rhombohedral BaPtZnIn (R3m, no. 160)
functional: DFT (PBEsol)
intrinsic resistivity at 300 K: 32.0 uOhm cm

tetragonal MgHfGa2 (P4/mmm, no. 123)
functional: r2SCAN meta-GGA
intrinsic resistivity at 300 K: 10.4 uOhm cm

rocksalt niobium carbide
functional: r2SCAN meta-GGA
intrinsic resistivity at 300 K: 23.3 uOhm cm
measured: resistivity = 35 μΩ cm (cubic (A1))

rhombohedral TiHfN2 (R-3m, no. 166)
functional: r2SCAN meta-GGA
intrinsic resistivity at 300 K: 22.2 uOhm cm

tetragonal YIrAl5 (P4/mmm, no. 123)
functional: PBEsol+SOC
intrinsic resistivity at 300 K: 13.0 uOhm cm

tetragonal CaPt3P (P4/nmm, no. 129)
functional: r2SCAN meta-GGA
intrinsic resistivity at 300 K: 73.0 uOhm cm

trigonal InGeSbTe3 (P3m1, no. 156), in the InGeGaTe3 lattice
functional: r2SCAN meta-GGA
intrinsic resistivity at 300 K: 48.6 uOhm cm

orthorhombic Zr4BN (Imma, no. 74)
functional: r2SCAN meta-GGA
intrinsic resistivity at 300 K: 32.4 uOhm cm

C15 lanthanum dialuminide
functional: r2SCAN meta-GGA
intrinsic resistivity at 300 K: 50.0 uOhm cm

hexagonal Ru7B3 (P6_3mc, no. 186)
functional: r2SCAN meta-GGA
intrinsic resistivity at 300 K: 135.1 uOhm cm

tetragonal WMoRh2 (I4/mmm, no. 139)
functional: r2SCAN meta-GGA
intrinsic resistivity at 300 K: 7.0 uOhm cm

Fe8Ir (I4/mmm)
functional: DFT (PBEsol)
intrinsic resistivity at 300 K: 11.0 uOhm cm

YZrGe (P4/nmm)
functional: DFT (PBEsol)
intrinsic resistivity at 300 K: 54.3 uOhm cm

trigonal MgYAl4 (P-3m1, no. 164)
functional: r2SCAN meta-GGA
intrinsic resistivity at 300 K: 25.1 uOhm cm

orthorhombic SrAlSi (Cmcm, no. 63), in the CaAlSi lattice
functional: r2SCAN meta-GGA
intrinsic resistivity at 300 K: 27.7 uOhm cm

monoclinic Sc5GeS5 (C2/m, no. 12)
functional: r2SCAN meta-GGA
intrinsic resistivity at 300 K: 26.0 uOhm cm

tetragonal TiGaAl (P4/nmm, no. 129), in the HfGaAl lattice
functional: r2SCAN meta-GGA
intrinsic resistivity at 300 K: 41.6 uOhm cm

orthorhombic LiCuZn2 (Immm, no. 71)
functional: r2SCAN meta-GGA
intrinsic resistivity at 300 K: 4.6 uOhm cm

rhombohedral BaSrAuGe (R3m, no. 160)
functional: r2SCAN meta-GGA
intrinsic resistivity at 300 K: 83.0 uOhm cm

tetragonal MoPt3 (I4/mmm, no. 139)
functional: DFT (PBEsol)
intrinsic resistivity at 300 K: 13.7 uOhm cm

hexagonal NbIrIn (P-62m, no. 189)
functional: DFT (PBEsol)
intrinsic resistivity at 300 K: 51.6 uOhm cm

monoclinic Ba2Ni5Ge4 (C2/m, no. 12)
functional: r2SCAN meta-GGA
intrinsic resistivity at 300 K: 69.0 uOhm cm

Heusler Co2MnSi (Fm-3m)
functional: DFT (PBEsol)
intrinsic resistivity at 300 K: 11.0 uOhm cm
measured: resistivity = 21.7 μΩ cm (full-Heusler, 300 K, given as conductivity)

Y5MgAg4 (P4/mmm)
functional: r2SCAN meta-GGA
intrinsic resistivity at 300 K: 30.0 uOhm cm